DFT results

Formula	Symmetry	Case	Functional	Remark	Result
Fe12NdB6	R-3m, #166	-	r2SCAN	-	occupation n_5d per Nd atom 2.3; occupied Nd 5d band center relative to the Fermi level -2.88 eV; occupation n_3d per Fe atom 6.7; occupied Fe 3d band center relative to the Fermi level -2.88 eV; occupation n_2p per B atom 2.8; occupied B 2p band center relative to the Fermi level -4.16 eV
NdRuSi2	P21/m	-	r2SCAN	-	plasma frequency 3.7 eV; RMS Fermi speed 0.48 ×10⁶ m/s; Allen–Dynes logarithmically averaged phonon energy 19 meV; α²F(ω)/ω-weighted RMS phonon energy 25 meV; electron-phonon coupling constant λ times mean square phonon energy 310 meV²; energy below which phonons contribute 50% of the EPC constant λ 17 meV
Al3In2N3P2	R3m, #160	+1.5% strain applied along the [0001] axis	PET-OMAD-S (machine-learned potential)	-	strain energy per atom 2.292 meV atom⁻¹; tension-positive uniaxial stress 3.040 GPa
PdPbIO6	C2, #5	-	r2SCAN shifted to the HSE06 gap	-	calculated blueshift of the absorption onset from the bandgap 0.16 eV; direct optical absorption onset E_onset at 10 μm⁻¹ 2.22 eV; absorption coefficient at 589 nm from direct transitions 0.00 per μm; ideal solar cell efficiency η (thickness L = 0.5 μm, direct absorption) 16.7 %
PtS2O8	C2/m, #12	-	r2SCAN+rVV10	-	first-neighbor distance r(S–O) 1.42 Å; first-neighbor distance r(Pt–O) 2.00 Å
RhF4	Cmmm	-	r2SCAN+rVV10 shifted to the HSE06 gap	-	calculated blueshift of the absorption onset from the bandgap 0.47 eV; direct optical absorption onset E_onset at 10 μm⁻¹ 2.55 eV; absorption coefficient at 589 nm from direct transitions 0.46 per μm; ideal solar cell efficiency η (thickness L = 0.5 μm, direct absorption) 13.4 %
SnCa6O8	Fm-3m, #225	O_{i}, growth conditions giving the lowest defect formation energy	r2SCAN with HSE06 band edges	-	defect formation energy ΔH_D,q (q = +1, E_F = E_V) 1.02 eV; defect formation energy ΔH_D,q (q = 0, E_F = E_V) 2.08 eV; defect formation energy ΔH_D,q (q = -1, E_F = E_V) 5.33 eV; defect formation energy ΔH_D,q (q = -2, E_F = E_V) 9.37 eV
SnPr2S5	Pbam, #55	-	HSE06	4f levels left out	calculated band gap E_g 0.58 eV
V5Co	Cmmm	-	r2SCAN	-	intraband plasma frequency 5.15 eV; root-mean-square Fermi velocity 3.70 ×10⁵ m/s; ρλ 7.61 ×10⁻¹⁶ Ω m²; minimum plasma energy ħω_p 4.67 eV; highest plasma frequency ω_p in any direction 5.69 eV; product of bulk resistivity and mean free path (ρ_0λ) along the optimal axis 6.22 ×10⁻¹⁶ Ω m²
Na2NHSO3	Pccn, #56	-	r2SCAN	-	C44 13.5 GPa; C55 18.4 GPa; C66 15.5 GPa
orthorhombic CuGeO3	Pmma, #51	-0.5% isotropic strain within the (001) plane	r2SCAN+D3(BJ)	not the ground state	largest on-site spin moment 0.712 μ_B; strain energy per atom 0.347 meV atom⁻¹; ⟨σ_∥⟩ (tension positive) -0.951 GPa
MgAuSe2O6	C2/m, #12	-	r2SCAN	-	Neel temperature 50 K; magnetic transition temperature (MFA) 190 K; Weiss temperature θ_W -195 K; energy width of the spin-wave spectrum 99 meV; highest magnon speed 77 km s⁻¹
Bi2HoO4I	P4/mmm, #123	-	HSE06	4f levels left out	calculated band gap E_g 2.19 eV
Ga2NiSc2 (102) surface	Amm2, #38	spin-restricted	r2SCAN	-	E_surf 1.42 J/m2
Ru(0001) on VB(101) (CrB structure)	-	-	r2SCAN+rVV10	-	interfacial work of separation 4.80 J/m2; W_ad (capped at 2γ_metal) 4.80 J/m2; equilibrium wetting angle θ_eq 61 degrees; interfacial distance 1.57 Å
CoFeGd2Si2	P-4m2, #115	-	r2SCAN	-	principal component of the electric field gradient at the cobalt site -2.90 ×10²¹ V/m²; EFG asymmetry parameter η at the Co site 0.00; Co NQCC (absolute value) 29.4 MHz; highest pure quadrupole resonance frequency of cobalt 6.31 MHz; principal component of the electric field gradient at the silicon site -0.82 ×10²¹ V/m²; EFG asymmetry parameter η at the Si site 0.88
Ta(110) on N-ended Ta2N(−12−11) (ε-Fe2N structure)	-	-	r2SCAN+rVV10	-	interfacial work of separation 4.62 J/m2; W_ad (capped at 2γ_metal) 4.62 J/m2; equilibrium wetting angle θ_eq 52.1 degrees; interfacial distance 1.24 Å
BiAg3O3	I41, #80	C_{O}, 8b site (0.04, 0.91, 0.66)	r2SCAN with HSE06 band edges	-	E_ZPL (hole capture, initial charge -2) 1.46 eV; relaxation energy for hole capture in charge state -2 0.32 eV; average phonon energy ⟨ħω⟩ for hole trapping at a defect of charge -2 24 meV; HR factor S, lower limit (h⁺ capture, charge state -2) 13.5; classical activation barrier to radiationless hole capture at a centre of charge -2 1.02 eV; peak emission energy E_em for hole capture at charge -2 (if radiative) 1.14 eV
Sn2SeS3	Pmn21, #31	-	r2SCAN+rVV10	-	exfoliation energy per unit area 16.1 meV Å⁻²; E_exfol/atom 64 meV atom⁻¹; vacuum level difference between the two sides of the monolayer 0.18 eV
Cu2SrSiP	I4mm, #107	-	r2SCAN	-	interband contribution to ε_2 at 3 eV 12; interband contribution to ε_2 at 5 eV 8.4
AlLa4Si3	Pmm2, #25	-	r2SCAN	-	K_0 63 GPa
Si	-	Gd_{Si}	r2SCAN with HSE06 band edges	4f levels left out	(0/−) level relative to the valence band maximum 0.81 eV; (0/−) level's depth below the conduction band minimum 0.33 eV
AlMn3V2	Cmmm, #65	+1.6% strain applied along the [100] axis	r2SCAN	doubtful	maximum first-shell Mn–neighbour separation r_max 3.056 Å; strain averaged over the two transverse directions -0.185 %
Sc6NiGa5	Cmmm	(010) surface, 13.9 Å film	r2SCAN	doubtful: the result may have an error that comes from the set-up or the analysis	workfunction 3.83 eV
Ni4Nb4SiGe3	I4mm, #107	-	SevenNet-0 (machine-learned potential)	-	lowest zone-center optical phonon frequency (negative if imaginary) 56.86 cm-1
epsilon-Co3N	-	-1.5% (11-20) biaxial strain, out-of-plane dimension fixed	PBEsol	-	average nearest-neighbor distance 1.829 Å; shortest Co–X distance (X in the first shell) 1.829 Å; maximum first-shell Co–neighbour separation r_max 1.837 Å
MgMn2Rh3	P4/mmm	-	optB88-vdW	-	DOS within ~0.4 eV of E_F 0.825 states/eV per atom; degree of spin polarisation around E_F 62.34 %; largest on-site spin moment 3.291 μ_B
Ge	P43212, #96	-	r2SCAN	-	maximum squared thickness-shear coupling factor 0.1 %; thin-film piezo coefficient e31f (max.) 0.20 C m⁻²; maximum energy harvesting figure of merit 0.17 GPa
Ni3Sb	Pmmn	(100) surface, ending in Ni3Sb over Ni3Sb	r2SCAN	-	E_surf 1.30 J/m2
TcCrY2Si2C	Cm, #8	-	r2SCAN	-	E_f -0.67 eV/atom
NbTaBa2O6	Fm-3m, #225	-	r2SCAN	-	K_0 164 GPa
LuY4	I4/m	on the lattice of LaY4	HSE06	-	DOS within ~0.2 eV of E_F 1.562 states/eV per atom